First-principles data

Compound, Symmetry, System, Theory, Sommerfeld coefficient [mJ/(mol K²)]
GeTiZr, P4/nmm, -, PBEsol+DMFT, 7.527
Nb2WTiO8, Cmmm, "(010) surface, 6.9 Å film", PBEsol+DMFT, 22.25
Lu2ZnNi2, Immm, -4.5% uniaxial strain along [100], PBEsol+DMFT, 9.675
Cr2MoN4V, P-6m2, -0.75% biaxial strain in the (0001) plane, PBEsol+DMFT, 14.496
CHf4MoN4, I4mm, -, PBEsol+DMFT, 11.55
HfZrV2C3N, P2/m, -, PBEsol+DMFT, 8.832
FeSiTi, Pnma, "(010)-oriented surface, 5.8 Å film", PBEsol+DMFT, 10.500
Fe6Ge4HfSi2, P6/mmm, -, PBEsol+DMFT, 162.2
C2GaOTi4, P-6m2, -, PBEsol+DMFT, 8.544
PdCo8, I4/mmm, -, PBEsol+DMFT, 163.98
Nb3Ta4, R-3m, -, PBEsol+DMFT, 24.759
MnV2, I4/mmm, -, PBEsol+DMFT, 4.053